{"compound": "zinc-blende GeC", "space_group": "F-43m", "method": "DFT-r2SCAN", "cell volume [Å³]": 95.66, "number of formula units Z": 4, "volume per atom [Å³]": 11.96}